Ra2SrPuO6 (P2_1/c, monoclinic) by r²SCAN+U => E_above_hull 0.0 meV per atom, ρ_calc 8.23 g/cc
Mg2GaCrN4 (Pmn2_1, orthorhombic) by DFT-r2SCAN => E_above_hull 70 meV per atom, cohesive energy (E_coh) 4.36 eV/atom, ρ_calc 4.00 g/cc